Simulation summary

Compound & Space group & Functional & Result \\
\hline
CaHf15C8N8 & Pm & DFT (LDA) & total magnetic moment 0.00 μB/formula unit \\
Ir$_3$Zr$_5$C & P6$_3$/mcm, hexagonal & DFT (r2SCAN) & magnetic moment per formula unit 0.00 μB \\
Na2BaAl4Si4 & I4/mmm & DFT (r2SCAN) & magnetic moment per formula unit 0.00 μB \\
Sc$_2$AsSe & I4$_1$/amd, tetragonal & DFT (r2SCAN) & net magnetic moment 0.00 μB/formula unit \\